Simulation summary

cubic BaSrUNiO6 in F-43m, No. 216 was studied in DFT (PBEsol) (remark: doubtful; another spin order may be lower), where its magnetic moment equals 2.0 μB/formula unit. C15 LaCo2 in Fd-3m was studied in PBEsol+SOC (remark: another spin order may be lower), where its magnetic moment equals 1.20 μB/formula unit. Sr2LaSb3O11 in Pn-3 was studied in r2SCAN meta-GGA, where its magnetic moment equals 0.00 μB/formula unit. Within DFT (PBEsol), orthorhombic VSn2 in Fddd, No. 70 is found to have a magnetic moment of 0.00 μB/formula unit. Within MS-B86bl, FeCo3Ni3 in R3m is found to have a magnetic moment of 9.90 μB/formula unit. trigonal SrGeTeO6 in P312, No. 149 was studied in HSE06 hybrid DFT, where its magnetic moment equals 0.00 μB/formula unit. TaNiSi in Pnma was studied in r2SCAN meta-GGA, where its magnetic moment equals 0.00 μB/formula unit. trigonal PbTiMoO6 in P3, No. 143 was studied in r²SCANh, where its magnetic moment equals 0.00 μB/formula unit. Within r2SCAN meta-GGA, orthorhombic CaNdAlO4 in Cmcm, No. 63 (remark: 4f moments left out) is found to have a magnetic moment of 0.00 μB/formula unit. Within r2SCAN meta-GGA, orthorhombic KYbMo2O8 in Pbcn, No. 60 is found to have a magnetic moment of 1.00 μB/formula unit. Within r²SCAN+U+rVV10, rhombohedral HgMnCl4 in R-3m, No. 166 is found to have a magnetic moment of 5.00 μB/formula unit. Within OFR2, cubic CdCoNiIn in F-43m, No. 216 (remark: not the ground state) is found to have a magnetic moment of 1.13 μB/formula unit. Within r²SCAN+U, monoclinic Y2V3O9 in P2_1, No. 4 is found to have a magnetic moment of 3.00 μB/formula unit. tetragonal CaNi2Ag in I4_1/amd, No. 141 was studied in DFT (PBE), where its magnetic moment equals 0.00 μB/formula unit. tetragonal USbTe in P4/nmm, No. 129 was studied in AM05, where its magnetic moment equals 2.47 μB/formula unit. Within r2SCAN meta-GGA, orthorhombic silver(III) oxide in Fdd2, No. 43 is found to have a magnetic moment of 0.00 μB/formula unit.